DFT results

DFT (r2SCAN) predicts that U₂NiSb₄ in #115 has a magnetic moment per formula unit of 0.00 μB.
HSEsol predicts that ScCr₂Ga₄ in #139 (remark: other calculations of this phase find no net moment) has a magnetic moment per formula unit of 5.74 μB.
r2SCAN+U predicts that Fe2Ga2Sb2O9 in Pbam has a magnetic moment per formula unit of 0.00 μB.
DFT (r2SCAN) predicts that L21 YCu₂In has a magnetic moment per formula unit of 0.00 μB.
r2SCAN+rVV10 gives TlSe-type InGaTe2 in I4/mcm a magnetic moment per formula unit of 0.00 μB.
DFT (r2SCAN) predicts that Ca3La2Pd2 in C2/m has a magnetic moment per formula unit of 0.80 μB.
DFT (r2SCAN) predicts that Zr2BN in Cmcm has a magnetic moment per formula unit of 0.00 μB.
r2SCAN+rVV10 predicts that K₂CuSb in #63 has a magnetic moment per formula unit of 0.00 μB.
DFT (r2SCAN) predicts that UPt₂B in #180 has a magnetic moment per formula unit of 0.00 μB.
hybrid DFT (HSE06) predicts that MnFe₂Al in #216 (remark: not the ground state) has a magnetic moment per formula unit of 8.77 μB.
r2SCAN+U gives AgFe₂V₃O₁₂ in #2 a magnetic moment per formula unit of 0.00 μB.
hybrid DFT (HSE06) gives LaYTiO₅ in #62 a magnetic moment per formula unit of 0.00 μB.